DFT results

CsSrTaS4 (P21/m) was studied in r²SCAN+rVV10, where its m_e* (DOS) equals 2.1 m₀, its effective density of states for electrons at T = 300 K equals 7.4e+19 per cm³, its E_CB2 − E_CB1 equals 0.24 eV, its hole effective mass equals 1.5 m₀, its density of states effective mass of holes equals 3.6 m₀ and its N_v at 300 K equals 1.7e+20 per cm³.